DFT-r2SCAN run on BaMg4Ga (Pmma) finished: elastic constant (C11) = 46.6 GPa, elastic constant (C12) = 25.8 GPa, elastic constant (C13) = 16.4 GPa, elastic constant (C22) = 66.2 GPa, elastic constant (C23) = 17.0 GPa, elastic constant (C33) = 44.7 GPa
r²SCAN+U run on Rb2Fe(SO4)2·6H2O Tutton salt finished: elastic constant (C46) = 0.0 GPa
r²SCAN+rVV10 run on BaSrMgS3 (Pnma) finished: elastic constant (C11) = 85.1 GPa, elastic constant (C12) = 34.2 GPa, elastic constant (C13) = 34.1 GPa, elastic constant (C22) = 92.1 GPa, elastic constant (C23) = 26.7 GPa, elastic constant (C33) = 84.8 GPa
r²SCAN+rVV10 run on MnZrSe3 (P2_1/m) finished: elastic constant (C46) = -1.4 GPa
DFT-r2SCAN run on LaMnSe3 (Pnma) finished: elastic constant (C11) = 101 GPa, elastic constant (C12) = 47.4 GPa, elastic constant (C13) = 58.0 GPa, elastic constant (C22) = 110 GPa, elastic constant (C23) = 47.2 GPa, elastic constant (C33) = 118 GPa
DFT-r2SCAN run on Rh6PtSn (C2/m) finished: elastic constant (C11) = 388 GPa, elastic constant (C12) = 190 GPa, elastic constant (C13) = 159 GPa, elastic constant (C22) = 353 GPa, elastic constant (C23) = 179 GPa, elastic constant (C33) = 371 GPa
r²SCAN+U run on manganese(II) arsenate (P2_1/c) finished: elastic constant (C46) = 4.9 GPa
DFT-r2SCAN run on Cs2ZnH4 (Pnma) finished: elastic constant (C11) = 21.6 GPa, elastic constant (C12) = 8.8 GPa, elastic constant (C13) = 9.9 GPa, elastic constant (C22) = 29.7 GPa, elastic constant (C23) = 9.1 GPa, elastic constant (C33) = 26.7 GPa
DFT-r2SCAN run on Sc6Mg5Al (Cmmm) finished: elastic constant (C11) = 125 GPa, elastic constant (C12) = -3.1 GPa, elastic constant (C13) = 47.1 GPa, elastic constant (C22) = 124 GPa, elastic constant (C23) = 46.5 GPa, elastic constant (C33) = 75.3 GPa
DFT-r2SCAN run on SrCa6Zn2 (C2/m) finished: elastic constant (C46) = -3.0 GPa
DFT-r2SCAN run on Zr5MoZn4 (P4/mmm) finished: elastic constant (C11) = 172 GPa, elastic constant (C12) = 97.5 GPa, elastic constant (C13) = 94.1 GPa, elastic constant (C33) = 148 GPa, elastic constant (C44) = 51.7 GPa, elastic constant (C66) = 68.7 GPa
DFT-r2SCAN run on CaLa4Zn (P4/mmm) finished: elastic constant (C11) = 51.1 GPa, elastic constant (C12) = 8.5 GPa, elastic constant (C13) = 20.0 GPa, elastic constant (C33) = 34.7 GPa, elastic constant (C44) = 24.1 GPa, elastic constant (C66) = 12.8 GPa